First-principles data

According to r2SCAN, cubic TiCoBi (F-43m) has a unit cell volume (Z = 4) of 214.5 Å³. At the HSE06 level, tetragonal Ti₂Si (I4/mcm) shows a volume of the unit cell of 183.1 Å³ and a number of atoms in the cell of 12. According to BLYP, orthorhombic ScLiHfSe₄ (Imma) has a unit cell volume (Z = 4) of 718.3 Å³. According to r2SCAN, rhombohedral LiCa₄Tl₃ (R-3m) has a cell volume V (hexagonal axes) of 688.6 Å³ and a number of formula units Z of 3. According to r2SCAN, tetragonal KMgAl₂P₃ (P4₂/mmc) has a volume of the conventional unit cell (Z = 2) of 328.2 Å³ and a volume per atom of 23.44 Å³. At the r2SCAN level, NaPt4Ge2 (P42/mnm) shows a unit-cell volume (Z = 2) of 238.0 Å³ and a volume per atom of 17.00 Å³. At the PBEsol level, Ti3SnO8 (P2) shows a unit cell volume of 127.6 Å³ and a number of formula units Z of 1. At the PET-OMAD-S (machine-learned potential) level, rhombohedral CdIn₂SnO₆ (R-3) shows a unit cell volume (hexagonal axes) of 402.6 Å³, a number of formula units Z of 3 and a volume per atom of 13.42 Å³.